Simulation summary

Q: What does DFT (r2SCAN) give for CaZnAl3 [I4mm]?
A: The D_calc is 3.14 g/cm^3, the ΔE vs. competing phases is -23 meV per atom, the cohesive energy Ec is 3.18 eV per atom and the DOS at the Fermi level is 0.21 per eV per atom.

Q: What does DFT (r2SCAN) give for scandium aluminum oxide (ScAl3O6) [Pca21]?
A: The D_calc is 3.66 g/cm^3, the ΔE vs. competing phases is 41 meV per atom and the cohesive energy Ec is 6.59 eV per atom.

Q: What does r²SCAN+U give for cerium thulium oxide (CeTm2O4) [C2/m]?
A: The D_calc is 8.41 g/cm^3.

Task: estimate the DFT (r2SCAN) result for calcium tantalum telluride (Ca2TaTe4) [Immm].
Answer: D_calc 5.93 g/cm^3, ΔE vs. competing phases 301 meV per atom and cohesive energy Ec 4.01 eV per atom

Task: estimate the r²SCAN+U result for VSi2O6 [C2/c].
Answer: D_calc 3.30 g/cm^3 and ΔE vs. competing phases 64 meV per atom

Task: estimate the DFT (r2SCAN) result for intermetallic CaSc5V3 [P63/mcm].
Answer: D_calc 3.38 g/cm^3, ΔE vs. competing phases 199 meV per atom, cohesive energy Ec 3.83 eV per atom and DOS at the Fermi level 0.81 per eV per atom

Q: What does r²SCAN+rVV10 give for indium magnesium oxide glass (Mg/(In+Mg) = 0.12) (remark: a learned potential made the glass)?
A: The material density is 6.601 g/cm^3, the Young's modulus is 115.857 GPa, the average cation coordination number is 5.545, the bond length averaged over all bonds is 2.151 angstrom and the formation energy E_f is -1.891 eV per atom.

Q: What does r²SCAN+rVV10 give for mercury beryllium telluride (Hg3BeTe4) [P-43m]?
A: The D_calc is 7.46 g/cm^3, the ΔE vs. competing phases is 28 meV per atom and the cohesive energy Ec is 2.22 eV per atom.

Q: What does r²SCAN+rVV10 give for Zr-Mg-Sr-O-N glass (cation ratio Zr:Mg:Sr = 80:12:8, N/(N+O) = 0.06) (remark: a learned potential made the glass)?
A: The material density is 5.28 g/cm^3.

Q: What does DFT (r2SCAN) give for Mn3AsN [I4/mcm]?
A: The D_calc is 6.15 g/cm^3.

Task: estimate the DFT (r2SCAN) result for Zn2HfGeO6 [P21/c].
Answer: D_calc 6.30 g/cm^3, ΔE vs. competing phases 55 meV per atom and cohesive energy Ec 5.34 eV per atom

Q: What does DFT (r2SCAN) give for yttrium nitride (Y4N3) [R-3m]?
A: The D_calc is 5.43 g/cm^3, the ΔE vs. competing phases is 20 meV per atom, the cohesive energy Ec is 6.07 eV per atom and the DOS at the Fermi level is 0.23 per eV per atom.

Task: estimate the r²SCAN+rVV10 result for ZrO(NO3)2 [Pnma].
Answer: D_calc 3.03 g/cm^3, ΔE vs. competing phases 25 meV per atom and cohesive energy Ec 4.85 eV per atom

Q: What does DFT (r2SCAN) give for In2(CN2)3 [P312]?
A: The D_calc is 3.76 g/cm^3, the ΔE vs. competing phases is 23 meV per atom and the cohesive energy Ec is 5.15 eV per atom.

Task: estimate the DFT (r2SCAN) result for nickel palladium germanide (Ni6Pd5Ge6) [Cmm2].
Answer: D_calc 9.16 g/cm^3, ΔE vs. competing phases 39 meV per atom, cohesive energy Ec 4.59 eV per atom and DOS at the Fermi level 0.17 per eV per atom

Task: estimate the r²SCAN+rVV10 result for indium zirconium fluoride (InZr3F13) [R-3m].
Answer: D_calc 4.27 g/cm^3 and cohesive energy Ec 5.67 eV per atom

Task: estimate the r²SCAN+U result for copper iron oxide (CuFe2O4) [Imma].
Answer: D_calc 5.33 g/cm^3 and ΔE vs. competing phases 55 meV per atom
Experiment gives CuFe2O4 (spinel) a density of 5.42 g/cm³ (293 K).

Q: What does r²SCAN+rVV10 give for Si2ON2 [Cmc21]?
A: The D_calc is 2.83 g/cm^3, the ΔE vs. competing phases is -17 meV per atom and the cohesive energy Ec is 6.29 eV per atom.
Experiment gives it a density of 2.81 g/cm³ (orthorhombic, theoretical density).

Task: estimate the r²SCAN+U result for NiMnFeO4 [Imma].
Answer: D_calc 5.32 g/cm^3

Task: estimate the hybrid DFT (HSE06) result for SrZnCdF6 [P312].
Answer: D_calc 4.491 g/cm^3, mean NN distance 2.115 angstrom, unit-cell edge length a 5.595 angstrom, c lattice constant 5.174 angstrom, avg. distance from Zn to its 6 NNs 2.051 angstrom and avg. distance from Cd to its 6 NNs 2.229 angstrom

Q: What does DFT (r2SCAN) give for gallium zirconium oxide (Ga2ZrO5) [P21/c]?
A: The D_calc is 6.16 g/cm^3, the ΔE vs. competing phases is 39 meV per atom and the cohesive energy Ec is 5.87 eV per atom.

Task: estimate the DFT (r2SCAN) result for AlHf3N5 [P21/m].
Answer: D_calc 9.40 g/cm^3, ΔE vs. competing phases 27 meV per atom and cohesive energy Ec 6.97 eV per atom

Task: estimate the DFT (r2SCAN) result for U2Ru2Sn [P4/mbm].
Answer: D_calc 13.1 g/cm^3

Q: What does r²SCAN+rVV10 give for zirconium silicon oxide glass (Zr0.57Si0.43O2) (remark: a learned potential made the glass)?
A: The material density is 4.052 g/cm^3, the Young's modulus is 97.716 GPa, the average cation coordination number is 5.280, the bond length averaged over all bonds is 1.968 angstrom and the formation energy E_f is -3.323 eV per atom.